Computed values

crystal, space group, system, theory, result
SrAuBi2, Cmcm, -, r2SCAN+rVV10, energy above hull 92 meV/atom; cohesive energy 3.24 eV/atom; states at Fermi level 0.31 per eV per atom; unenhanced Sommerfeld coefficient 2.88 mJ/(mol K²); density 9.66 g/cm³; formation energy with spin-orbit coupling -0.512 eV/atom
Ba3NiRu2Ir3As6, "F222, No. 22", -1.2% biaxial strain in the (100) plane, PBEsol+DMFT, electronic heat capacity coefficient γ 21.12 mJ/(mol K²)